First-principles data

| Compound | Space group | System | Functional | Density-of-states mass of the holes by G0W0 [mₑ] |
|---|---|---|---|---|
| Cd2SbAs3 | C2 | start: r²SCAN, carriers: holes | G0W0@r²SCAN, with spin-orbit coupling where it matters, at 300 K | 0.30 |